compound, symmetry, theory, remark, result, experiment
LiBeSb, "P4/nmm, tetragonal", GGA-PBEsol, doubtful, mean electronic relative permittivity 11.68; long-wavelength refractive index (mean over directions) 3.418, -
tetragonal HfO₂, -, GGA-PBEsol, -, mean electronic relative permittivity 5.133; long-wavelength refractive index (mean over directions) 2.266; birefringence (extraordinary less ordinary index) -0.105, "HfO2 (phase not stated): electronic permittivity = 4 (refractive index squared), refractive index = 1.95 (infrared)"
RbAg₃Br₄, "Pm-3m, cubic", GGA-PBE, -, mean electronic relative permittivity 4.834; long-wavelength refractive index (mean over directions) 2.199; birefringence (extraordinary less ordinary index) 0.000, -
Li₂TaSbO₆, "R-3, rhombohedral", GGA-PBE, -, mean electronic relative permittivity 4.652; long-wavelength refractive index (mean over directions) 2.157; birefringence (extraordinary less ordinary index) 0.083, -